First-principles data

PBEsol gives Ir₄YSc (No. 216) a min. optical phonon freq. at Γ (imag. as negative) of 24.12 cm-1, a total EPC strength λ of 0.428 and an electron MFP at 300 K of 3.262 nm.
r2SCAN predicts that AmKO₄ (No. 15) has a density-of-states mass of conduction electrons of 6.2 m_0, a CB effective density of states at 300 K of 3.8e+20 cm^-3, an energy separation to the next conduction band of the same spin of 0.21 eV, an effective hole mass of 4.9 m_0, a m*_DOS,h of 12 m_0 and a hole effective density of states (Nv) at 300 K of 1e+21 cm^-3.
HISS predicts that Zn₂NiCo₃Sc₆ (No. 107) has a density of states within about 0.4 eV of the Fermi energy of 0.391 states/eV per atom, a spin polarization near EF of 38.72 % and a largest local spin magnetic moment μ_spin of 1.730 μB.
r2SCAN predicts that Al₇Sr₂Ge (No. 99) has a D_calc of 3.30 g/cc, a decomposition energy (negative if stable) of 34 meV atom⁻¹, a cohesive energy of 3.55 eV/atom and a DOS at the Fermi level of 0.31 per eV per atom.
HSE06 with spin-orbit coupling where it matters, averaged at 300 K, over all directions gives marshite (cuprous iodide) an average hole effective mass (HSE06) of 0.62 m_0. In the lab, it shows a hole mass of 1.4 m_e (from emission band temperature shift, exciton-electron collision emission).
r2SCAN gives CuNa₂KF₆ (No. 14) a hole mass along the b-axis of 5.6 m_0, a hole effective mass along the a axis of 7.5 m_0 and a hole effective mass perpendicular to the ab plane of 36 m_0.
r²SCAN + SOC gives SrCa3Sn2 (Pmc21) (remark: The undoped crystal's own electrons and holes change the coefficient by 10 μV/K or more up to 10¹⁸ per cm³ at 600 K and up to 10¹⁹ at 900 K, and the second set's often at heavier doping and lower temperature too. Those values, of which some even have their sign reversed, hang on the gap, and on giving electrons and holes the same relaxation time. r2SCAN usually makes a gap too narrow. HSE06 gives these bands a gap of 0.57 eV) an undoped a-axis Seebeck coefficient at 300 K of -829 μV K⁻¹, an undoped a-axis Seebeck coefficient at 600 K of -473 μV K⁻¹, an undoped a-axis Seebeck coefficient at 900 K of -346 μV K⁻¹, an undoped b-axis Seebeck coefficient at 300 K of -380 μV K⁻¹, an undoped b-axis Seebeck coefficient at 600 K of -304 μV K⁻¹ and an undoped b-axis Seebeck coefficient at 900 K of -278 μV K⁻¹.
GAM predicts that strontium gallate (SrGa₂O₄) (No. 4) has an effective mass of electrons of 0.36 m_0.
r2SCAN predicts that Ir₉CoW₂ (No. 123) has a Fermi-level DOS including spin-orbit effects of 0.51 per eV per atom and a cohesive energy including spin-orbit coupling of 6.67 eV/atom.
r²SCAN+rVV10 gives K3Ce3HfS8 (R-3m) a shortest Hf–S bond length of 2.59 angstrom, a shortest Ce–S bond length of 2.83 angstrom and a shortest K–S bond length of 3.18 angstrom.
r2SCAN gives AuLa (No. 62) a B0 of 72 GPa.
r2SCAN predicts that MgNiSi (P4/nmm) has a width of the hyperbolic region of 0.00 eV and an average interband ε₂ between 800 and 2500 nm of 22.
r2SCAN predicts that AlMoFe₂ (No. 225) has an imaginary part of the dielectric constant due to interband transitions at 3 eV of 23 and an imaginary part of the dielectric constant due to interband transitions at 5 eV of 7.8.
r2SCAN predicts that ZnNiHf₂N (No. 129) has a real part ε1 of the complex permittivity for 633 nm light of -2.3 and an ε2 at 633 nm of 19.
r²SCAN+rVV10 gives a (111)-oriented Al₅Sc₂Si surface (No. 123) an electron work function of 4.11 eV.
Boltzmann equation in r²SCAN gives Lu6UO12 (R-3) a fraction of the phonon thermal conductivity carried by interband tunneling at 300 K (r2SCAN BTE) of 8.65 %, a max/min LTC anisotropy at 300 K (DFT-r2SCAN + BTE) of 1.37, a lowest directional κL at 300 K (r2SCAN, phonon BTE) of 4.58 W m-1 K-1, a mean relative phonon linewidth at 300 K (BTE, r2SCAN) of 2.09 % and a mean phonon thermal conductivity at 300 K calculated with the r2SCAN functional of 5.1 W m-1 K-1.
r2SCAN predicts that CrCu₃Te₃S (No. 160) has a shortest Cr–S bond length of 2.22 angstrom, a shortest Cu–S bond length of 2.28 angstrom and a shortest Cr–Te bond length of 2.56 angstrom.
r²SCAN+rVV10 gives U₃Na₂S₈ (No. 12) an effective electron mass in the b direction of 0.21 m_0 and an electron effective mass me* at 5° from c of 14 m_0.
r2SCAN predicts that Ti5ZnIn4 (P4/mmm) has a plasma frequency of 3.49 eV, an RMS Fermi velocity of 4.15 ×10⁵ m/s, a product of resistivity and mean free path of 17.8 ×10⁻¹⁶ Ω m², a smallest principal plasma frequency of 1.61 eV, a largest principal value of ωp of 4.12 eV and an electrical resistivity times electron mean free path (ρ·λ) for transport along the best axis of 12.7 ×10⁻¹⁶ Ω m².
r2SCAN gives SnHgRa₂ (No. 225) an E_f of -0.64 eV/atom.
HSE06 predicts that the (100) surface of Ir4CuGa3 (I4/mmm) (10.6 Å film) (remark: doubtful: it includes the strain energy of another functional's geometry) has a surface formation energy of 2.00 J m-2.
r2SCAN predicts that Al₂GaInN₄ (No. 121) (-1.2% isotropic strain within the (001) plane) has a unit-cell parameter a of 4.510 angstrom, a lattice constant c of 9.190 angstrom, a D_calc of 5.232 g/cc, a mean distance to the closest neighbouring atom of 1.936 angstrom, a shortest bond length from Al to its first coordination sphere of 1.902 angstrom and a maximum first-shell bond length around aluminum of 1.902 angstrom.
PBEsol gives S substituting for C (site 3 of 3) in Ti8C4O3 (C2/m) (1 in 8) a substitution energy of 0.25 eV.
r2SCAN predicts that CoMn₂V (No. 123) has an unscreened Drude plasma frequency ħω_p of 3.90 eV, a lowest principal unscreened plasma frequency of 3.75 eV, a lowest plasmon frequency of 9.47 eV, an opaque-surface solar absorptance α_sol of 46 %, a visible light transmission (VLT) through a 10 nm film of 19 % and a width of the hyperbolic region of 0.00 eV.